DFT results

Ni31 Si12 [P321, No. 150] was studied in HSE06 hybrid DFT, where its ΔH_f equals -0.5 eV atom⁻¹. In the lab, Ni31 Si12 (P321) shows a formation enthalpy of -1850 kJ/mol.
Sr6Au2In [Immm] was studied in r2SCAN meta-GGA, where its number of interstitial electrons per formula unit equals 0.60.
Within MPB, on r2SCAN with the gap of HSE06, orthorhombic ZnSiN2 [Pna21] is found to have a minimum center-to-center spacing of two waveguides at a wavelength of 1550 nm of 2218 nm.
Within r2SCAN meta-GGA, LaBiO2S [P3m1] is found to have a 6p orbital population per Bi atom (occupied states) of 1.5, a normalized first moment of the occupied Bi 6p projected density of states about the VBM of -3.48 eV, a 2p orbital population per O atom (occupied states) of 4.9, a normalized first moment of the occupied O 2p projected density of states about the VBM of -2.35 eV, a 3p orbital population per S atom (occupied states) of 4.8 and a normalized first moment of the occupied S 3p projected density of states about the VBM of -1.17 eV.
Within r2SCAN meta-GGA, As5 Cu4 Sc2 [I4/mmm, No. 139] is found to have a C11 of 159 GPa, a C12 of 74.2 GPa, a C13 of 83.0 GPa, a C33 of 134 GPa, a C44 of 51.6 GPa and a C66 of 57.1 GPa.
Within HSE06 hybrid DFT, Ac1 As1 S1 [P4mm, No. 99] is found to have a calculated bandgap of 0.6 eV.
Within HSEsol, Ga5 In1 Se3 Te3 [Cm, No. 8] (at 0.5 GPa) is found to have a calculated bandgap of 1.5 eV.
CsCl-type GdAg was studied in r2SCAN meta-GGA, where its shear modulus equals 28.0 GPa, its Young's modulus of elasticity equals 73.9 GPa, its ν equals 0.32, its mass density equals 8.99 g/cm³, its bulk modulus (K) equals 68.1 GPa and its A_U equals 0.26.
Within r2SCAN meta-GGA, C1 Y3 Zn1 [Pm-3m, No. 221] is found to have a PDOS(E_F) of yttrium 4d orbitals per eV per atom of Y of 0.58, a PDOS(E_F) of zinc 3d orbitals per eV per atom of Zn of 0.006 and a PDOS(E_F) of carbon 2p orbitals per eV per atom of C of 0.038.
Within r2SCAN meta-GGA, Sc3FeC4 [Immm] is found to have a density of states at the Fermi energy of 0.40 per eV per atom.
IrPt2 [P-3m1] was studied in r2SCAN meta-GGA, where its PDOS(E_F) of iridium 5d orbitals per eV per atom of Ir equals 1.66 and its PDOS(E_F) of platinum 5d orbitals per eV per atom of Pt equals 1.27.
Ba1 O8 P2 Pd1 [C2/m, No. 12] was studied in r2SCAN meta-GGA, where its E above hull equals 2 meV/atom, its cohesive energy (E_coh) equals 5.14 eV atom⁻¹ and its mass density equals 4.47 g/cm³.
Bi1 O4 Sm1 [C2/c, No. 15] was studied in r2SCAN shifted to the HSE06 gap, where its long-wavelength limit of the optical refractive index n_∞ equals 2.22, its ε_inf equals 4.92, its refractive index at a wavelength of 589 nm equals 2.37, its Δn(λ → ∞) equals 0.089, its birefringence value (Δn) at λ = 589 nm equals 0.092 and its photon energy at which the direct absorption coefficient reaches 1 μm⁻¹ equals 2.41 eV.
Within r2SCAN+U shifted to the HSE06 gap, O9 Rb2 Si3 U1 [P6_3/m, No. 176] is found to have a long-wavelength limit of the optical refractive index n_∞ of 1.62, an ε_inf of 2.64, a refractive index at a wavelength of 589 nm of 1.64, a Δn(λ → ∞) of 0.019, a birefringence value (Δn) at λ = 589 nm of 0.021 and an Abbe's number of 60.
C10H15NO3 [P2_1, No. 4] was studied in r2SCAN+rVV10, where its E above hull equals 149 meV/atom, its cohesive energy (E_coh) equals 4.63 eV atom⁻¹ and its mass density equals 1.49 g/cm³.
C6H10N4O [P-1, No. 2] was studied in r2SCAN+rVV10, where its calculated E_g (direct) equals 4.24 eV.